First-principles data

DFT-r2SCAN run on ScNb4Mn5 [P4/mmm] finished: interband ε2 (0.5 eV) = 64, interband ε2 (0.75 eV) = 49, interband ε2 (1 eV) = 35, interband ε2 (1.25 eV) = 31, interband ε2 (1.5 eV) = 31, interband ε2 (2 eV) = 30
DFT-r2SCAN run on tetragonal In3 Pt4 Sb1 Sr2 [P4̄m2] finished: interband ε2 (3 eV) = 6.2, interband ε2 (5 eV) = 6.1
r2SCAN+rVV10 run on La3ZnN [R-3c] finished: interband ε2 (3 eV) = 6.9, interband ε2 (5 eV) = 5.6
DFT-r2SCAN run on monoclinic Ge1 Se5 Y6 [C2/m] finished: interband ε2 (3 eV) = 4.9, interband ε2 (5 eV) = 6.5